First-principles data

crystal; symmetry; method; remark; result
Hg6Zr13N8; #164; DFT-r2SCAN; -; magnetic moment 0.00 μB per formula unit
Hf2TiVS8; Pm; DFT-PBE; another spin order may be lower; net magnetic moment 1.00 μB/formula unit
Ag3Y2Sb3; #161; r2SCAN+rVV10; -; net moment 0.00 μB/formula unit
A-type gadolinium oxide; -; DFT-HSE06; -; total magnetic moment 0.00 μB/formula unit